DFT results

With r2SCAN, we obtain for FeCoPt2 (P4/mmm) a mean atomic volume of 13.6 Å^3/atom.
Calculations on Cs2RbGaBr4 (Imma) with r²SCAN+rVV10 yield a valence-band separation E_v1 − E_v2 of 0.02 eV.
With r²SCAN+U, we obtain for RbVO(PO4) (P212121) (at 300 K) a b-axis lattice thermal conductivity of 1.1 W/(m K) and a c-axis phonon thermal conductivity k_ph of 1.1 W/(m K).
Calculations on Ba2N2F (C2/c) with PBEsol yield a lowest zone-centre optic mode frequency (negative when imaginary) of 66.65 1/cm.
Calculations on zinc thiogallate (ZnGa2S4) (P-42m) with r2SCAN yield a ⟨q_Bader⟩(Zn) of 0.96 e, a ⟨q_Bader⟩(Ga) of 1.32 e and a ⟨q_Bader⟩(S) of -0.90 e.
With r2SCAN, we obtain for ScTaCo6 (Fm-3m) a ΔH_f of -0.02 eV/atom.
Calculations on BaGa2O4 (P63) with r2SCAN yield a shear modulus G of 36.2 GPa, a Young's modulus of elasticity of 94.3 GPa, a Poisson coefficient of 0.30, a density of 5.15 g cm⁻³, a hydrostatic bulk modulus of 79.5 GPa and a universal anisotropy index A^U of 0.08.
With r2SCAN, we obtain for YZn6Ga2 (P4/mmm) a colour parameter L* of 84, a colour parameter a* of 4, a CIELAB b* (+ yellow, − blue) of 2 and a chroma C* of 5.
With PET-MAD-S 1.6 (machine-learned potential), we obtain for YCuTeS (Cm) a bulk modulus K of 65 GPa.
Calculations on Ba2PdAl2 (R-3m) with r2SCAN yield an average Bader volume per Ba atom of 47.3 Å³, an average Bader volume per Pd atom of 35.5 Å³ and an average Bader volume per Al atom of 18.2 Å³.
Calculations on K5Pu3O12 (P-62m) with r²SCAN+U yield a ⟨q_Bader⟩(K) of 0.87 e, a ⟨q_Bader⟩(Pu) of 2.67 e and a ⟨q_Bader⟩(O) of -1.03 e.
Calculations on CeRhH (Cmc21) with r2SCAN yield an energy above the hull (EAH) of 53 meV/atom, a cohesive energy (E_coh) of 4.59 eV/atom and a density of 7.97 g cm⁻³.
With r²SCAN+rVV10, we obtain for Mo5Ru (10-13) (P-3m1) a surface energy σ of 3.25 J/m².
With HSE06 + spin-orbit coupling, we obtain for the interface of ZnxCd1−xSe (x = 0.5) with Hg0.25Zn0.25Cd0.0625Mg0.4375Se, pseudomorphic on InP(001) a conduction-band offset (Hg0.25Zn0.25Cd0.0625Mg0.4375Se minus Zn0.5Cd0.5Se) of 0.00826 eV, a valence-band offset (Zn0.5Cd0.5Se minus Hg0.25Zn0.25Cd0.0625Mg0.4375Se) of 0.120 eV, a calculated band gap of Zn0.5Cd0.5Se of 1.75 eV and a calculated band gap of Hg0.25Zn0.25Cd0.0625Mg0.4375Se of 1.88 eV.
With r²SCAN+U+rVV10, we obtain for vanadyl molybdate (VMoO5) (P4/n) a Néel transition temperature of 17 K, a mean-field transition temperature T_MF of 37 K, a paramagnetic Curie temperature θ_p of -26 K, a magnon band width of 22 meV, a fastest spin-wave speed of 9.1 km/s and a lowest spin-wave speed c_min of 0.09 km/s.
Calculations on Na3Zn2SbO6 (C2/m) with r²SCAN shifted to the HSE06 gap yield a direct absorption onset at α = 1 μm⁻¹ of 4.94 eV, a calculated offset of the absorption onset above the band gap of 0.95 eV, a direct absorption onset at α = 10 μm⁻¹ of 5.36 eV, a direct optical absorption coefficient α at λ = 589 nm of 0.00 per μm and an ideal solar cell efficiency η (thickness L = 0.5 μm, direct absorption) of 0.0 %.
Calculations on holes in Nb2NiRuSn2 (I-42d) with r²SCAN + spin-orbit coupling (remark: The undoped crystal's own electrons and holes change the coefficient by 10 μV/K or more up to 10¹⁹ per cm³ at 600 K and up to 10²⁰ at 900 K, and the second set's often at heavier doping and lower temperature too. Those values, of which some even have their sign reversed, hang on the gap, and on giving electrons and holes the same relaxation time. HSE06 gives these bands a gap of 0.58 eV) yield a peak τ-scaled power factor σS²/τ at room temperature of 20 ×10¹⁰ W/(m K² s), a peak τ-scaled power factor σS²/τ at 600 K of 44 ×10¹⁰ W/(m K² s) and a peak τ-scaled power factor σS²/τ at 900 K of 58 ×10¹⁰ W/(m K² s).
With r2SCAN, we obtain for Li2CuPdO4 (P2/m) a hole effective mass at 3° from [101] of 3.1 m_0, a hole effective mass along b of 3.5 m_0 and a hole effective mass at 7° from [10−1] of 22 m_0.
Calculations on Cu2F3 (Imm2) with r²SCAN+U yield a λ_dip (reflectance) of 500 nm and a reflectance at the dip of 2 %.
Calculations on BeZn3SeTe3 (Amm2) with PBEsol yield a transverse acoustic velocity v_T in polycrystalline form of 2.265 km/s and a θ_D^el of 257.0 K.
Calculations on Tl5BrCl5 (C2/m) with r²SCAN+rVV10 yield a mean atomic volume of 32.4 Å^3/atom.
With r²SCAN+rVV10, we obtain for Sr2C2At (C2/c) a width of the hyperbolic region of 0.74 eV and an interband ε_2 averaged over 800–2500 nm of 4.0.
With r2SCAN, we obtain for Na3Au2Sn (021) (Fmm2) a surface energy σ of 0.41 J/m².
Calculations on substitutional F on the O site (F_O) in a-Al–Hf–O (25 at.% Al, 12.5 at.% Hf and 62.5 at.% O) (mean over sites) with HSE06 (remark: this method missed its lab check; a learned potential made the glass; only 3 of 6 sites gave a value) yield a vertical defect level above E_v, charge state 0 to +1 of 2.99 eV and a vertical defect level below E_c, charge state 0 to +1 of 2.72 eV.